Computed values

When L12 Fe3Pt is calculated with PBEsol+DMFT, the largest lasting moment of a d shell in the paramagnet is 2.264 μB and the largest instantaneous moment of a d shell is 2.638 μB. When YRu2P2 (space group I4/mmm) (+2.25% shear strain between [100] and [001]) is calculated with PBEsol+DMFT, the largest lasting moment of a d shell in the paramagnet is 0.042 μB, the largest instantaneous moment of a d shell is 1.441 μB and the mass enhancement of the quasiparticles is 1.072.